| formula | space group | method | remark | result |
|---|---|---|---|---|
| Co5CuTi6 | Cmmm, orthorhombic | r²SCAN | doubtful | cell volume V 324.6 Å³; number of formula units Z 2 |
| K2ZrWO6 | P4/mmm | GGA-PBE | - | cell volume V 135.2 Å³; number of atoms in the cell 10 |